Computed values

According to r2SCAN, B2 PdMg has a theoretical density of 6.86 g/cc and a total DOS at the Fermi energy of 0.41 per eV per atom.
According to PBEsol+DMFT at 600 K with a fixed double counting, paramagnetic, YCo4Cu in P-6m2 (double counting: fixed, kelvin: 600) has a DMFT bandgap Eg in the PM phase of 0.0 eV, a m*/m_DFT from DMFT of 2.0, an electronic specific heat coefficient γ per formula unit from dynamical mean-field theory of 49.0 mJ/(mol K²), a maximum persistent local magnetic moment along one axis in the paramagnetic state (DMFT) of 0.6 μB and a largest equal-time local moment ⟨m_z²⟩^(1/2) from dynamical mean-field theory (DMFT) of 1.56 μB.